Bi2AgSr in P4/nmm, tetragonal; r²SCAN+rVV10; energy above the convex hull 52 meV/atom; cohesive energy 3.04 eV atom⁻¹; Fermi-level density of states 0.54 per eV per atom; Sommerfeld constant without mass enhancement 5.12 mJ/(mol K²); theoretical density 8.77 g/cm³; ΔEf with SOC -0.516 eV atom⁻¹
Mg17La2 in R-3m, rhombohedral; DFT (r2SCAN); energy above the convex hull 0.0 meV/atom; cohesive energy 2.04 eV atom⁻¹; Fermi-level density of states 0.41 per eV per atom; Sommerfeld constant without mass enhancement 18.4 mJ/(mol K²); theoretical density 2.44 g/cm³
Cu4AgNi(10-10) surface in P-3m1, trigonal, 9.0 Å thick layer; PBEsol+DMFT; Sommerfeld constant 13.692 mJ/(mol K²)
Ni2AuSn2 in P3m1; PBEsol+DMFT; Sommerfeld constant 5.815 mJ/(mol K²)
Rh6CoPt2 in C2/m, (100) surface, 5.4 Å film; PBEsol+DMFT; Sommerfeld constant 83.403 mJ/(mol K²)
AlNbZrC in P63mc, hexagonal; PBEsol+DMFT; Sommerfeld constant 2.780 mJ/(mol K²)
Ba3Si2P4 in C2/c, monoclinic; r²SCAN+rVV10; phonon entropy Sph(50 K) 40.5 J/(mol K); phonon entropy Sph(100 K) 107.1 J/(mol K); phonon entropy Sph(200 K) 215.1 J/(mol K); phonon entropy Sph(298 K) 292.5 J/(mol K); phonon entropy Sph(600 K) 440.1 J/(mol K); phonon entropy Sph(1000 K) 553.5 J/(mol K)
VCr2Mn in I4/mmm; DFT (r2SCAN); energy above the convex hull 23 meV/atom; cohesive energy 3.81 eV atom⁻¹; Fermi-level density of states 0.21 per eV per atom; Sommerfeld constant without mass enhancement 1.96 mJ/(mol K²); theoretical density 6.60 g/cm³
Co5Be3GeSi in R3m; r²SCAN, harmonic, at constant volume; r²SCAN-calculated harmonic lattice heat capacity Cv at 298 K 203 J/(mol K)
Al2CoPt2 in I4/mmm, tetragonal, same cell size and shape as Ru2CoAl2; PBEsol+DMFT; Sommerfeld constant 65.90 mJ/(mol K²)
Ni3Al4 with palladium occupying 2 out of 24 nickel sites and zinc occupying 13 out of 32 aluminum sites; DFT (r2SCAN); reaction volume change ΔV/V0 (elements → compound) -2.68 %; heat of formation -0.4969 eV/atom; reaction energy for formation from competing phases 0.0508 eV/atom
Cu3YAs2 in P-3m1, trigonal; DFT (r2SCAN); energy above the convex hull 65 meV/atom; cohesive energy 4.15 eV atom⁻¹; Fermi-level density of states 0.04 per eV per atom; Sommerfeld constant without mass enhancement 0.60 mJ/(mol K²); theoretical density 7.33 g/cm³